Calculated properties

GGA-PBEsol run on TaTi2 (Cmmm) finished: cell volume V = 201.8 Å³, number of atoms in the cell = 12
HSE06+D3 run on MoSeS (P6_3mc) finished: cell volume V = 106.0 Å³, number of formula units Z = 2
AM05 run on Ba2SrZn2 (P-3m1) finished: cell volume V (Z = 1) = 184.6 Å³
r²SCAN run on Ni2In-type MnCoSi (P63/mmc) finished: cell volume V (Z = 2) = 69.60 Å³
PBE+D3 run on RbCuZrS3 (Cmcm) finished: cell volume V = 525.6 Å³, number of formula units Z = 4
r²SCAN+rVV10 run on Y3SbTe2 (I4/mmm) finished: cell volume V = 350.0 Å³, number of atoms in the cell = 12, volume per atom = 29.17 Å³
r²SCAN run on Mg2Ni3Pt (Cmcm) finished: cell volume V (Z = 4) = 333.1 Å³
GGA-PBEsol run on PdRhCo3 (Cmmm) finished: cell volume V = 240.4 Å³, number of atoms in the cell = 20
LAK run on In2NP (P3m1) finished: cell volume V = 169.2 Å³, number of formula units Z = 2
r²SCAN run on Au2Sn3 (R-3c) finished: cell volume V (hexagonal axes) = 748.3 Å³, number of formula units Z = 6, volume per atom = 24.94 Å³
r²SCAN run on YNi3Zn9 (C2/m) finished: cell volume V = 365.0 Å³, number of atoms in the cell = 26, volume per atom = 14.04 Å³
r²SCAN run on NbPt2 (Fd-3m) finished: cell volume V = 396.3 Å³, number of formula units Z = 8
rVV10 run on ReMo2S3Se2Te (Cm) finished: cell volume V = 372.4 Å³, number of atoms in the cell = 18
PET-OMat-S (machine-learned potential) run on Sr4Mn4SnGe3 (I4mm) (remark: not the ground state) finished: cell volume V = 603.0 Å³, number of formula units Z = 2, volume per atom = 25.12 Å³
r²SCAN+rVV10 run on Sc2S3 (C2/c) finished: cell volume V = 419.6 Å³, number of formula units Z = 4
rVV10 run on C18H10Cl2O2S2 (P-1) finished: cell volume V (Z = 1) = 372.3 Å³, volume per atom = 10.95 Å³